Simulation summary

HISS gives a (10-10) slab of caesium manganese bromide (CsMnBr3) in No. 194 (19.6 Å slab) (remark: not the ground state) a surface ionization potential of 6.39 eV.

r2SCAN+rVV10 predicts that the Ag2SnTeS2 (100) surface in No. 36 has a surface ionization potential of 5.51 eV.